First-principles data

r²SCAN+rVV10 run on magnesium tin antimonide MgSn2Sb2 [Cmc2_1, No. 36] finished: interband imaginary permittivity ε″ at 3 eV = 19, interband imaginary permittivity ε″ at 5 eV = 4.4
DFT-r2SCAN run on Mg4CuZn [I422] finished: interband imaginary permittivity ε″ at 0.5 eV = 94, interband imaginary permittivity ε″ at 0.75 eV = 82, interband imaginary permittivity ε″ at 1 eV = 87, interband imaginary permittivity ε″ at 1.25 eV = 46, interband imaginary permittivity ε″ at 1.5 eV = 24, interband imaginary permittivity ε″ at 2 eV = 12
DFT-r2SCAN run on intermetallic TaNb2 [I4/mmm, No. 139] finished: interband imaginary permittivity ε″ at 0.5 eV = 35, interband imaginary permittivity ε″ at 0.75 eV = 11, interband imaginary permittivity ε″ at 1 eV = 8.2, interband imaginary permittivity ε″ at 1.25 eV = 9.8, interband imaginary permittivity ε″ at 1.5 eV = 11, interband imaginary permittivity ε″ at 2 eV = 12
DFT-r2SCAN run on intermetallic Mo3RuBe8 [P3m1, No. 156] finished: interband imaginary permittivity ε″ at 3 eV = 20, interband imaginary permittivity ε″ at 5 eV = 8.5
DFT-r2SCAN run on intermetallic Y3ZrCu4 [P4/mmm, No. 123] finished: interband imaginary permittivity ε″ at 3 eV = 7.3, interband imaginary permittivity ε″ at 5 eV = 8.9
DFT-r2SCAN run on intermetallic LaPt4Al [Cmmm, No. 65] finished: interband imaginary permittivity ε″ at 3 eV = 9.8, interband imaginary permittivity ε″ at 5 eV = 7.0
DFT-r2SCAN run on intermetallic TiAuZn6 [P4/mmm, No. 123] finished: interband imaginary permittivity ε″ at 0.5 eV = 30, interband imaginary permittivity ε″ at 0.75 eV = 31, interband imaginary permittivity ε″ at 1 eV = 34, interband imaginary permittivity ε″ at 1.25 eV = 31, interband imaginary permittivity ε″ at 1.5 eV = 28, interband imaginary permittivity ε″ at 2 eV = 29
DFT-r2SCAN run on intermetallic Sc8Rh2Al [Imm2, No. 44] finished: interband imaginary permittivity ε″ at 0.5 eV = 49, interband imaginary permittivity ε″ at 0.75 eV = 41, interband imaginary permittivity ε″ at 1 eV = 34, interband imaginary permittivity ε″ at 1.25 eV = 30, interband imaginary permittivity ε″ at 1.5 eV = 26, interband imaginary permittivity ε″ at 2 eV = 17
DFT-r2SCAN run on CsCl-type YMg finished: interband imaginary permittivity ε″ at 0.5 eV = 21, interband imaginary permittivity ε″ at 0.75 eV = 17, interband imaginary permittivity ε″ at 1 eV = 14, interband imaginary permittivity ε″ at 1.25 eV = 17, interband imaginary permittivity ε″ at 1.5 eV = 24, interband imaginary permittivity ε″ at 2 eV = 17
DFT-r2SCAN run on intermetallic Ti4WIr [P-3m1, No. 164] finished: interband imaginary permittivity ε″ at 0.5 eV = 51, interband imaginary permittivity ε″ at 0.75 eV = 51, interband imaginary permittivity ε″ at 1 eV = 45, interband imaginary permittivity ε″ at 1.25 eV = 43, interband imaginary permittivity ε″ at 1.5 eV = 37, interband imaginary permittivity ε″ at 2 eV = 29
DFT-r2SCAN run on magnesium rhodium silicide MgRh2Si2 [I4/mmm, No. 139] finished: interband imaginary permittivity ε″ at 3 eV = 9.5, interband imaginary permittivity ε″ at 5 eV = 7.8
DFT-r2SCAN run on nickel gallium arsenide Ni5GaAs2 [Immm, No. 71] finished: interband imaginary permittivity ε″ at 3 eV = 9.5, interband imaginary permittivity ε″ at 5 eV = 9.4
DFT-r2SCAN run on intermetallic Ba2Pd3InSn4 [P-4m2, No. 115] finished: interband imaginary permittivity ε″ at 0.5 eV = 76, interband imaginary permittivity ε″ at 0.75 eV = 37, interband imaginary permittivity ε″ at 1 eV = 30, interband imaginary permittivity ε″ at 1.25 eV = 18, interband imaginary permittivity ε″ at 1.5 eV = 14, interband imaginary permittivity ε″ at 2 eV = 15
DFT-r2SCAN run on Pa3B2C4 [Immm] finished: interband imaginary permittivity ε″ at 0.5 eV = 35, interband imaginary permittivity ε″ at 0.75 eV = 28, interband imaginary permittivity ε″ at 1 eV = 17, interband imaginary permittivity ε″ at 1.25 eV = 15, interband imaginary permittivity ε″ at 1.5 eV = 16, interband imaginary permittivity ε″ at 2 eV = 17
DFT-r2SCAN run on intermetallic Zr2PtGa2 [C2/m, No. 12] finished: interband imaginary permittivity ε″ at 0.5 eV = 62, interband imaginary permittivity ε″ at 0.75 eV = 46, interband imaginary permittivity ε″ at 1 eV = 33, interband imaginary permittivity ε″ at 1.25 eV = 26, interband imaginary permittivity ε″ at 1.5 eV = 22, interband imaginary permittivity ε″ at 2 eV = 18
DFT-r2SCAN run on Sc2Zr3NbN6 [C2/m] finished: interband imaginary permittivity ε″ at 3 eV = 1.2, interband imaginary permittivity ε″ at 5 eV = 6.5